{"compound": "Y2Ni4InSi3", "space_group": "P-4m2", "method": "DFT (r2SCAN)", "real part of the dielectric constant at a wavelength of 633 nm": -0.60, "ε2 at 633 nm": 13}
{"compound": "NiPd2Sb4", "space_group": "C2/m", "method": "DFT (r2SCAN)", "real part of the dielectric constant at a wavelength of 633 nm": -9.4, "ε2 at 633 nm": 26}
{"compound": "Ba3Sn4Bi", "space_group": "I4/mcm", "method": "DFT (r2SCAN)", "real part of the dielectric constant at a wavelength of 633 nm": 1.7, "ε2 at 633 nm": 15}
{"compound": "Y3Cu2Ag", "space_group": "P4/mmm", "method": "DFT (r2SCAN)", "real part of the dielectric constant at a wavelength of 633 nm": -3.5, "ε2 at 633 nm": 6.4}
{"compound": "HfTiGe", "space_group": "P-62m", "method": "DFT (r2SCAN)", "real part of the dielectric constant at a wavelength of 633 nm": -1.2, "ε2 at 633 nm": 20}
{"compound": "HfCoP", "space_group": "Pnma", "method": "DFT (r2SCAN)", "real part of the dielectric constant at a wavelength of 633 nm": 5.3, "ε2 at 633 nm": 24}
{"compound": "Sc2WRu5Si2", "space_group": "P4/mbm", "method": "DFT (r2SCAN)", "real part of the dielectric constant at a wavelength of 633 nm": 22, "ε2 at 633 nm": 29}
{"compound": "SrP5", "space_group": "P21/m", "method": "DFT (r2SCAN)", "real part of the dielectric constant at a wavelength of 633 nm": 8.9, "ε2 at 633 nm": 3.5}
{"compound": "YMgPd2As2", "space_group": "P63/mmc", "method": "DFT (r2SCAN)", "real part of the dielectric constant at a wavelength of 633 nm": 6.3, "ε2 at 633 nm": 9.8}
{"compound": "La4RuAg", "space_group": "F-43m", "method": "DFT (r2SCAN)", "real part of the dielectric constant at a wavelength of 633 nm": -5.8, "ε2 at 633 nm": 20}
{"compound": "Zr3IrPt2Al3", "space_group": "P-62m", "method": "DFT (r2SCAN)", "real part of the dielectric constant at a wavelength of 633 nm": 2.5, "ε2 at 633 nm": 19}
{"compound": "LiMgCd6", "space_group": "P-6m2", "method": "DFT (r2SCAN)", "real part of the dielectric constant at a wavelength of 633 nm": -31, "ε2 at 633 nm": 20}
{"compound": "Zr5ZnBi3", "space_group": "P63/mcm", "method": "DFT (r2SCAN)", "real part of the dielectric constant at a wavelength of 633 nm": 0.63, "ε2 at 633 nm": 19}
{"compound": "TiRh6Ge", "space_group": "P4/mmm", "method": "DFT (r2SCAN)", "real part of the dielectric constant at a wavelength of 633 nm": -1.1, "ε2 at 633 nm": 48}
{"compound": "Mg4PdPt5", "space_group": "Pmmm", "method": "DFT (r2SCAN)", "real part of the dielectric constant at a wavelength of 633 nm": -6.8, "ε2 at 633 nm": 18}
{"compound": "ScRuB2", "space_group": "Pnma", "method": "DFT (r2SCAN)", "real part of the dielectric constant at a wavelength of 633 nm": 4.4, "ε2 at 633 nm": 22}
{"compound": "Mg3HfPd12", "space_group": "P4/mmm", "method": "DFT (r2SCAN)", "real part of the dielectric constant at a wavelength of 633 nm": 2.6, "ε2 at 633 nm": 24}
{"compound": "HfAuZn2", "space_group": "F-43m", "method": "DFT (r2SCAN)", "real part of the dielectric constant at a wavelength of 633 nm": -3.6, "ε2 at 633 nm": 17}
{"compound": "MgRhAuZn", "space_group": "F-43m", "method": "DFT (r2SCAN)", "real part of the dielectric constant at a wavelength of 633 nm": -6.4, "ε2 at 633 nm": 12}
{"compound": "SrFeF6", "space_group": "R-3m", "method": "r2SCAN+U", "real part of the dielectric constant at a wavelength of 633 nm": 2.8, "ε2 at 633 nm": 1.0}
{"compound": "Mg2Ag2Sn", "space_group": "P4/mbm", "method": "DFT (r2SCAN)", "real part of the dielectric constant at a wavelength of 633 nm": -29, "ε2 at 633 nm": 17}
{"compound": "Ba10As4O3", "space_group": "I4/mmm", "method": "r2SCAN+rVV10", "real part of the dielectric constant at a wavelength of 633 nm": 7.4, "ε2 at 633 nm": 1.4}
{"compound": "Ga3Sn5", "space_group": "Cmmm", "method": "DFT (r2SCAN)", "real part of the dielectric constant at a wavelength of 633 nm": -39, "ε2 at 633 nm": 31}
{"compound": "SrCaRhSi", "space_group": "R3m", "method": "r2SCAN+rVV10", "real part of the dielectric constant at a wavelength of 633 nm": -7.2, "ε2 at 633 nm": 7.3}